DFT results

crystal	space group	method	result
orthorhombic Tl3VO4 (thallium(I) orthovanadate)	Imm2, orthorhombic	r²SCAN	Fröhlich polaron coupling constant for holes 3.12; E_b (hole polaron) 105 meV; m_pol (holes) 2.0 mₑ; average LO phonon energy 32 meV
Ca2MgS3	Immm	r²SCAN	Fröhlich polaron coupling constant for holes 2.64; E_b (hole polaron) 101 meV; m_pol (holes) 1.5 mₑ; average LO phonon energy 36 meV
rhombohedral Al2Te6Zn3	R3, rhombohedral	r2SCAN+rVV10 and r2SCAN	Fröhlich polaron coupling constant for holes 0.830; E_b (hole polaron) 22 meV; m_pol (holes) 0.89 mₑ; average LO phonon energy 26 meV
tetragonal Al2BiP	I-42d, tetragonal	r2SCAN+rVV10 and r2SCAN	Fröhlich polaron coupling constant for holes 0.186; E_b (hole polaron) 8.7 meV; average LO phonon energy 47 meV